* C12H17AlK4O18 (space group P-1): r2SCAN+rVV10 average net Bader charge per K atom 0.89 e, average net Bader charge per Al atom 2.59 e, average net Bader charge per H atom 0.35 e, average net Bader charge per C atom 0.94 e, average net Bader charge per O atom -1.30 e